DFT results

1. HfRu$_{2}$Si in Fm-3m, B-for-Si substitution ($\mathrm{B_{Si}}$): HSE06 (0/-1) thermodynamic transition level above the valence band edge 0.00 eV, (0/-1) thermodynamic transition level below the conduction band edge 0.84 eV
2. Cu$_{4}$Y$_{4}$Rb$_{2}$S$_{9}$ in C2/m: r²SCAN enthalpy of formation -1.7 eV atom⁻¹
3. Au$_{5}$PdSr$_{6}$ in Cmmm: r²SCAN intraband plasma frequency 5.25 eV, v$_{F}$,rms 6.71 ×10⁵ m/s, λ × ρ$_{0}$ 12.8 ×10⁻¹⁶ Ω m², plasma frequency along the direction where it is lowest 5.17 eV, ħω_p (max) 5.36 eV, resistivity × MFP along the best axis 12.4 ×10⁻¹⁶ Ω m²
4. Pd6AuSb2 in C2/m: r²SCAN computed band gap in the presence of spin-orbit coupling 0.00 eV
5. WMgF$_{6}$ in R-3: r2SCAN+U average on-site force constant of Mg 183 N/m, average on-site force constant of W 634 N/m, average on-site force constant of F 129 N/m
6. BaMg2 in P63/mmc, (10-11) surface, ending in half a plane of Mg over Mg and Ba: r²SCAN specific surface energy 0.6 J/m^2
7. Cu2ZnSnSe4 in I-42m, -2% biaxial strain in the (110) plane: r2SCAN+D3(BJ) total energy per atom referenced to zero strain 6.777 meV per atom, mean biaxial stress (tension positive) -2.418 GPa
8. cubic Laves phase Pt$_{2}$Na: r²SCAN net magnetization 0.0 Bohr magnetons per atom
9. GaAs, Sn–S complex ($\mathrm{Sn_{Ga}}$–$\mathrm{S_{As}}$): HSE06 net spin magnetic moment m$_{s}$ at defect charge +2 0 μB, net spin magnetic moment m$_{s}$ at defect charge 0 0 μB
10. Mn$_{6}$Ta$_{7}$ in R-3m: r²SCAN per-atom electron population of the occupied Ta(5d) states 4.1, tantalum 5d band centre (filled states only, Fermi level at zero) -2.11 eV, per-atom electron population of the occupied Mn(3d) states 5.7, manganese 3d band centre (filled states only, Fermi level at zero) -2.34 eV
11. Al$_{3}$PtNb$_{2}$ in P3m1: r²SCAN minimum optical phonon frequency ω$_{min}$ at the Γ point (imaginary modes negative) -53.98 1/cm
12. Zr$_{2}$FeLiO$_{6}$ in R3: rigid-ion Morse (force field) highest Γ-point phonon frequency of the simulation cell 824.6 1/cm
13. In$_{3}$Co in P4$_{2}$/mnm, at 300 K: r²SCAN ω at 50% κ$_{ph}$ accumulation 34 1/cm, ω at 90% κ$_{ph}$ accumulation 129 1/cm
14. Pd$_{5}$Ti$_{2}$Zr in Imm2: r²SCAN enthalpy of formation -0.7 eV atom⁻¹
15. In$_{12}$ZnMg$_{6}$ in R-3: r²SCAN DOS at E$_{F}$ 0.42 per eV per atom
16. SnLi$_{8}$O$_{6}$ in R-3, electron transport: HSE06 with spin–orbit coupling thermoelectric power (TEP) at 900 K with doping of 1e+18 per cubic centimetre -572 uV/K, thermoelectric power (TEP) at 900 K with doping of 1e+19 per cubic centimetre -375 uV/K, thermoelectric power (TEP) at 900 K with doping of 1e+20 per cubic centimetre -188 uV/K
17. Zn$_{3}$MgSc in Cmcm: r²SCAN R at λ = 450 nm 60 %, R at λ = 550 nm 56 %, R at λ = 633 nm 65 %, R at λ = 650 nm 66 %
18. alpha-MgH$_{2}$ in P4$_{2}$/mnm, on the r2SCAN structure: an optimally tuned hybrid computed VBM–CBM gap 6.3 eV
19. Ag$_{2}$SrBaSb$_{2}$ in P-3m1: LDA computed VBM–CBM gap 0.0 eV
20. double perovskite NbInBa$_{2}$O$_{6}$, neutral O monovacancy ($\mathrm{V_{O}}$), O-rich: r²SCAN unrelaxed defect formation energy 6.04 eV, change in net magnetic moment 0.0 μB
21. CaKP$_{3}$O$_{9}$ in P-6c2: r²SCAN elastic tensor component C$_{11}$ 76.4 GPa, elastic tensor component C$_{12}$ 27.4 GPa, elastic tensor component C$_{13}$ 35.8 GPa, elastic tensor component C$_{33}$ 77.1 GPa, elastic tensor component C$_{44}$ 22.0 GPa
22. P63/mmc Zr(0001) on P63/mmc Ho(0001): r2SCAN+rVV10 work of separation per unit area 2.91 J/m^2, smallest cross-interface atomic separation 3.02 Å, Φ(Zr) − Φ(Ho) 1.06 eV
23. ScPS$_{4}$ in P-1, Sc 2p core electrons, reference: scandium, in space group 194: r²SCAN VBM-referenced binding energy (BE) 399.44 eV, core-level ΔE$_{b}$ 1.14 eV, core-level binding energy shift due to initial-state effects -0.11 eV, final-state screening contribution to the chemical shift 1.25 eV
24. beta-Ga$_{2}$O$_{3}$ in C2/m, vacancy–N complex ($\mathrm{V_{O}}$–$\mathrm{N_{O}}$): HSE06 binding energy E$_{b}$ (energy cost of separating the pair) for Fermi level at the host's own trapped hole's level -2.92 eV, binding energy E$_{b}$ (energy cost of separating the pair) for Fermi level in the middle of the gap 0.78 eV, binding energy E$_{b}$ (energy cost of separating the pair) for Fermi level at the conduction band minimum 0.28 eV, binding energy E$_{b}$ (energy cost of separating the pair) for neutral pair from neutral constituents 0.67 eV
25. BaPdAu11 in C2/m: r²SCAN principal EFG component V$_{zz}$ at the Ba site -1.16 ×10²¹ V/m², (V$_{xx}$ − V$_{yy}$)/V$_{zz}$ at the Ba site 0.37, magnitude of e²qQ/h at the Ba site 6.63 MHz, Ba NQR frequency ν$_{NQR}$ (highest line) 3.39 MHz, principal EFG component V$_{zz}$ at the Pd site 5.76 ×10²¹ V/m², (V$_{xx}$ − V$_{yy}$)/V$_{zz}$ at the Pd site 0.54
26. PuCsTe$_{2}$ in R-3m: r2SCAN+rVV10 minimum plutonium–tellurium bond distance d$_{min}$ 3.17 Å, minimum cesium–tellurium bond distance d$_{min}$ 3.80 Å
27. SnAl$_{4}$Ca$_{5}$ in P4/mmm: HSE06 enthalpy of formation -0.3 eV atom⁻¹
28. ordered W$_{0.875}$Mo$_{0.125}$Se$_{2}$ in P-6m2, neutral Se monovacancy ($\mathrm{V_{Se}}$), site 6n at 0.5 0.5 0.37, Se-rich: r2SCAN+rVV10 energy of formation 3.1 eV
29. SrEr2O4 in Pnma: HSE06 (remark: 4f levels left out) computed VBM–CBM gap 5.3 eV
30. Mo$_{12}$Zn$_{11}$CuO$_{48}$ in P1: r2SCAN+U onset of opposite-spin states below the top of the valence band 0.02 eV, onset of opposite-spin states above the bottom of the conduction band 1.47 eV
31. LaMg$_{2}$(100) on BaAgP(10-10): r2SCAN+rVV10 (remark: this method failed a lab check: work of separation) work of separation per unit area 1.52 J/m^2
32. Cu$_{2}$Pd$_{5}$ in C2/c: r²SCAN worst-axis resistivity scaling figure of merit ρ$_{0}$ × λ 16.5 ×10⁻¹⁶ Ω m², transport spin polarization 39 %